Calculated properties

Calculations on InAlS3 (space group Cmc21) (at 300 K) with r²SCAN+rVV10 yield an upper cut-off frequency enclosing 50% of the integrated spectral thermal conductivity κ(ω) for 100 nm grains of 57 1/cm and an upper cut-off frequency enclosing 90% of the integrated spectral thermal conductivity κ(ω) for 100 nm grains of 178 1/cm.